DFT results

| compound | space group | system | functional | remark | result | measured |
|---|---|---|---|---|---|---|
| zinc blende CdTe | F-43m, no. 216 | (111)-plane biaxial strain: -1% | vdW-DF2 | doubtful: the gap is so narrow that the bands may be crossed or inverted | theoretical band gap 0.1 eV | unstrained CdTe (F-43m): band gap = 1.47 eV (direct) |
| PbK₂Cl₂F₂ | I4/mmm, no. 139 | - | r²SCAN shifted to the HSE06 gap+SOC | - | onset of direct absorption at 1 per μm 3.45 eV; theoretical onset above band gap 0.00 eV; onset of direct absorption at 10 per μm 4.71 eV; direct absorption at 589 nm 0.00 per μm; efficiency of an ideal solar cell 0.5 μm thick by direct absorption 1.5 % | - |
| AlAuScLi | F-43m, no. 216 | - | HSE06 | - | theoretical smallest direct gap 1.493 eV; hole mass (harmonic mean over directions) 0.347 m_e; shear modulus (Hill average) 66.02 GPa; Young's modulus (Hill average) 161.8 GPa; elastic constant C11 151.4 GPa; elastic constant C12 71.76 GPa | - |
| MoW₂ZrSi₈ | Pmmm, no. 47 | - | rMS-RPBEl | - | density of states within about 0.4 eV of the Fermi level 0.223 states/eV per atom | - |